Computed values

CrPdPt₂ (space group P4/mmm, No. 123)
functional: r²SCAN
3d-projected electron count per Cr site in the occupied bands: 4.8
DOS-weighted average of E − E_F over occupied Cr 3d states: -2.11 eV
4d-projected electron count per Pd site in the occupied bands: 9.3
DOS-weighted average of E − E_F over occupied Pd 4d states: -3.15 eV
5d-projected electron count per Pt site in the occupied bands: 9.0
DOS-weighted average of E − E_F over occupied Pt 5d states: -3.43 eV

AcNpN₂I (space group P2₁/m, No. 11)
functional: r²SCAN+rVV10
6d-projected electron count per Ac site in the occupied bands: 1.5
normalized first moment of the occupied Ac 6d projected density of states about the VBM: -3.39 eV
5f-projected electron count per Ac site in the occupied bands: 0.4
normalized first moment of the occupied Ac 5f projected density of states about the VBM: -3.03 eV
6d-projected electron count per Np site in the occupied bands: 1.8
normalized first moment of the occupied Np 6d projected density of states about the VBM: -3.54 eV

Sr₂CeTa₂N₆ (space group I4/mmm, No. 139)
functional: r²SCAN
5d-projected electron count per Ce site in the occupied bands: 1.5
normalized first moment of the occupied Ce 5d projected density of states about the VBM: -3.12 eV
4f-projected electron count per Ce site in the occupied bands: 1.0
normalized first moment of the occupied Ce 4f projected density of states about the VBM: -1.18 eV
5d-projected electron count per Ta site in the occupied bands: 2.8
normalized first moment of the occupied Ta 5d projected density of states about the VBM: -3.33 eV

Sc₂Rh₅CuSi₂ (space group P4/mbm, No. 127)
functional: r²SCAN
3d-projected electron count per Sc site in the occupied bands: 1.7
DOS-weighted average of E − E_F over occupied Sc 3d states: -2.72 eV
4d-projected electron count per Rh site in the occupied bands: 8.4
DOS-weighted average of E − E_F over occupied Rh 4d states: -2.88 eV
3d-projected electron count per Cu site in the occupied bands: 9.7
DOS-weighted average of E − E_F over occupied Cu 3d states: -2.31 eV

Cs₂Th₂SnTe₆ (space group C2/m, No. 12)
functional: r²SCAN+rVV10
calculated bandgap: 1.86 eV

NiCuAuSe (space group Immm, No. 71), no spin
functional: r²SCAN+rVV10
crystal density: 11.15 g/cm³
cohesion energy: 4.03 eV atom⁻¹
DOS(E_F): 0.435 per eV per atom

AgAlTeSe (space group I212121)
functional: HSE
electronic contribution to the dielectric constant: 6.54
refractive index: 2.56
Δn: 0.054
sub-gap reflectivity R: 0.192
α_el: 16.8 Å³ per formula unit

(11-20)-oriented SnZrBr₆ surface (space group R-3, No. 148), 10.2 Å film
functional: HSE
calculated E_g^dir: 2.917 eV

CsSbF₄ (cesium tetrafluoroantimonate) (space group C2, No. 5)
functional: GGA-PBEsol
effective mass of electrons: 1.40 mₑ

Al₂SeO₆ (space group Pnnm, No. 58), electrons as charge carriers
functional: HSE06 + SOC
maximum power factor per unit relaxation time (PF/τ) at 300 K: 9.0 ×10¹⁰ W/(m K² s)
maximum power factor per unit relaxation time (PF/τ) at 600 K: 20 ×10¹⁰ W/(m K² s)
maximum power factor per unit relaxation time (PF/τ) at 900 K: 27 ×10¹⁰ W/(m K² s)

LaCo₃B (space group Imma, No. 74)
functional: r²SCAN + SOC
μ₀M_spin: 0.58 T

MgZr2Ir9 (space group P4/mmm)
functional: r²SCAN
partial DOS of Zr 4d states at E_F per eV and Zr atom: 0.42
partial DOS of Ir 5d states at E_F per eV and Ir atom: 0.83

LuCu₆N₈ (space group Fm-3m, No. 225)
functional: SevenNet-l3i5 (machine-learned potential)
incompressibility: 139 GPa

PbMoF₆ (space group Fm-3m, No. 225)
functional: r²SCAN
mean atomic volume: 21.4 Å^3/atom

a-Ta₂O₅, substitutional Pt impurity at the Ta site (PtTa), mean over sites
functional: HSE
remark: this method failed its lab check; a learned potential made the glass
(3-/4-) level relative to the valence band maximum: 4.35 eV
(3-/4-) level's depth below the conduction band minimum: 0.53 eV
(-/3-) level relative to the valence band maximum: 2.93 eV
(-/3-) level's depth below the conduction band minimum: 1.96 eV

Al₂TeS₄ (space group I4/m, No. 87)
functional: r²SCAN
modulus of elasticity in shear: 23.2 GPa
elastic modulus: 51.9 GPa
Poisson ratio: 0.12
crystal density: 3.07 g/cm³
bulk modulus: 19.5 GPa
elastic anisotropy index Aᵁ: 1.0

WRu₂Be (space group Fm-3m, No. 225)
functional: r²SCAN
partial DOS of W 5d states at E_F per eV and W atom: 0.16
partial DOS of Ru 4d states at E_F per eV and Ru atom: 0.083

Pd2B on GaN(000-1)
functional: r²SCAN with HSE06 band edges
remark: this method failed its lab check
n-type Schottky barrier: 0.80 eV
p-type Schottky barrier: 2.35 eV

(100)-oriented Y₄Ga₂O surface (space group I4/mmm, No. 139), 4.5 Å film
functional: HSE
remark: doubtful: this k-mesh is coarse for a metal
surface ionization energy: 2.60 eV

TmBi₂O₄Br (space group P4/mmm, No. 123), electrons as charge carriers
functional: r²SCAN + SOC
Seebeck coefficient α for a doping density of 1e+18/cm³ at 900 K: -485 μV/K
Seebeck coefficient α for a doping density of 1e+19/cm³ at 900 K: -290 μV/K
Seebeck coefficient α for a doping density of 1e+20/cm³ at 900 K: -120 μV/K

Gd₃Sc₃TeO₁₂ (space group R3, No. 146)
functional: MACE-MPA-0 (machine-learned potential)
isotropic aggregate V_S: 3.205 km s⁻¹
Debye temperature derived from elastic moduli: 451.8 K

Ag₃Sb (space group Pmmn, No. 59)
functional: vdW-DF-cx
lowest optical phonon frequency at Γ (imaginary shown as negative): 48.86 cm-1

YFeOs (space group Imma, No. 74)
functional: r²SCAN
formation energy from the elements: -0.24 eV atom⁻¹

Co₂B (dicobalt boride) (space group I4/mcm, No. 140), at 600 K
functional: r²SCAN
wavenumber below which vibrational modes carry 50% of the heat current: 106 cm-1
wavenumber below which vibrational modes carry 90% of the heat current: 240 cm-1

Ba₂Ni₃F₁₀ (space group C2/m, No. 12)
functional: HSE
highest Ni on-site moment magnitude within atom-centered spheres: 1.75 Bohr magnetons

PdPtS₂ (space group Pmmm, No. 47)
functional: r²SCAN + SOC
remark: The undoped crystal's own electrons and holes change the coefficient by 10 μV/K or more up to 10¹⁹ per cm³ at 300 K, up to 10²⁰ at 600 K and up to 10²⁰ at 900 K, and the second set's often at heavier doping and lower temperature too. Those values hang on the gap, and on giving electrons and holes the same relaxation time. r2SCAN usually makes a gap too narrow. HSE06 gives these bands a gap of 0.96 eV
c-axis electrical conductivity per relaxation time σ/τ of the undoped material at 300 K: 0.066 ×10¹⁸ per Ω m s
c-axis electrical conductivity per relaxation time σ/τ of the undoped material at 600 K: 1.4 ×10¹⁸ per Ω m s
c-axis electrical conductivity per relaxation time σ/τ of the undoped material at 900 K: 5.5 ×10¹⁸ per Ω m s

CoNi2 (space group C2/m)
functional: r²SCAN
ρλ along the worst axis: 10.2 ×10⁻¹⁶ Ω m²
current spin polarization: 69 %

Na₃DyCl₆ (space group P2₁/c, No. 14)
functional: r²SCAN+rVV10
vibrational free energy F_vib at T = 50 K: 26 meV/atom
vibrational free energy F_vib at T = 100 K: 20 meV/atom
vibrational free energy F_vib at T = 200 K: -3 meV/atom
vibrational free energy F_vib at T = 298 K: -38 meV/atom
vibrational free energy F_vib at T = 600 K: -188 meV/atom
vibrational free energy F_vib at T = 1000 K: -447 meV/atom

TiMoSiGe (space group Pmm2)
functional: PET-OMAD-S (machine-learned potential)
incompressibility: 144 GPa

Hf₂FeAl₃ (space group P6₃/mmc, No. 194)
functional: r²SCAN
average atomic basin volume of hafnium from Bader analysis: 16.5 Å^3
average atomic basin volume of iron from Bader analysis: 20.7 Å^3
average atomic basin volume of aluminum from Bader analysis: 15.0 Å^3

Zr₂TiNiPd₃As₄ (space group Pm, No. 6)
functional: r²SCAN
plasma frequency: 0.95 eV
root-mean-square Fermi velocity: 1.81 ×10⁵ m/s
ρ_0λ product: 109 ×10⁻¹⁶ Ω m²
ħω_p,min: 0.74 eV
maximum Drude plasma frequency: 1.06 eV
ρ × λ (best axis): 83.1 ×10⁻¹⁶ Ω m²

TiS (titanium monosulphide) (space group Pnma, No. 62)
functional: r²SCAN
modulus of elasticity in shear: 81.1 GPa
elastic modulus: 202 GPa
Poisson ratio: 0.24
crystal density: 4.37 g/cm³
bulk modulus: 129 GPa
elastic anisotropy index Aᵁ: 1.1
experiment: TiS (P63/mmc): density 4.46 g/cm³